DFT results

compound  space group  functional  remark  result
sodium calcium uranium sulfide Na3Ca2US6  C2/m, No. 12  r2SCAN  -  unit cell volume (24 atoms) 551.0 Å³
magnesium sulfide MgS2  Pa-3, No. 205  PBEsol  -  unit cell volume 223.2 Å³; number of formula units Z 4
La2Ni2I  P-6m2  PBE  -  unit cell volume (Z = 1) 133.7 Å³; volume per atom 26.75 Å³
lead rhodium oxide Pb2Rh2O5  P4/mmm, No. 123  PBEsol  -  unit cell volume (Z = 1) 121.2 Å³
sodium gallium sulfide NaGaS2  P3m1, No. 156  r2SCAN  -  unit cell volume 87.16 Å³; number of atoms in the cell 4; volume per atom 21.79 Å³
GeSb2Se4  I-4m2, No. 119  PBEsol  -  unit cell volume (14 atoms) 355.6 Å³; volume per atom 25.40 Å³
SrBa8B6N12  Pm-3m, No. 221  r2SCAN  -  unit cell volume (27 atoms) 506.8 Å³; volume per atom 18.77 Å³
Fe-Pt-Mn compound Fe3PtMn4  Pmmm, No. 47  PBEsol  -  unit cell volume (8 atoms) 86.43 Å³; volume per atom 10.80 Å³
Pt-Co compound Pt7Co  I4/mmm, No. 139  r2SCAN  not the ground state  unit cell volume (16 atoms) 239.1 Å³; volume per atom 14.95 Å³
TeClF3  P41  r2SCAN+rVV10  -  unit cell volume (20 atoms) 436.2 Å³; volume per atom 21.81 Å³
PtTeSe  P3m1  r2SCAN  -  unit cell volume 71.30 Å³; number of formula units Z 1
indium gallium aluminum phosphide InGaAl2P4  Pm, No. 6  GFN1-xTB (tight binding)  -  unit cell volume 181.9 Å³; number of formula units Z 1